The (001) surface of IrSb2 in P21/c (ending in Sb over Sb and Ir) was studied in DFT (r2SCAN), where its specific surface energy equals 1.09 J/m².
Within DFT (r2SCAN), the (10-10) surface of hexagonal Hf<sub>6</sub>NiAl<sub>2</sub> in P-62m, #189 (treated as non-magnetic) is found to have a specific surface energy of 2.08 J/m².
Within DFT (r2SCAN), the (0 1 0) surface of monoclinic Y<sub>6</sub>AsSb<sub>5</sub> in C2/m, #12 (12.8 Å slab) is found to have a specific surface energy of 1.09 J/m².
Within WC, the (0 1 0) surface of monoclinic Pd<sub>4</sub>Au<sub>3</sub>Sn<sub>2</sub> in C2/m, #12 (4.1 Å slab) (remark: doubtful: it includes the strain energy of another functional's geometry) is found to have a specific surface energy of 1.35 J/m².
The (110) surface of Ga2SiSe in I-42d was studied in r2SCAN+rVV10, where its specific surface energy equals 0.84 J/m².
Within DFT (r2SCAN), the (1 0 0) surface of tetragonal FeCoNi<sub>2</sub> in P4/mmm, #123 is found to have a specific surface energy of 2.59 J/m².
The (2 0 1) surface of orthorhombic Sc<sub>4</sub>As<sub>3</sub>Se in Cmmm, #65 (Sc<sub>4</sub>As<sub>3</sub>Se-terminated, with Sc<sub>4</sub>As<sub>3</sub>Se beneath) was studied in DFT (r2SCAN), where its specific surface energy equals 0.67 J/m².
The (0 1 0) surface of monoclinic AgMnInTe<sub>3</sub> in Cm, #8 (AgMnInTe<sub>3</sub>-terminated, with AgMnInTe<sub>3</sub> beneath) was studied in r2SCAN+rVV10, where its specific surface energy equals 0.41 J/m².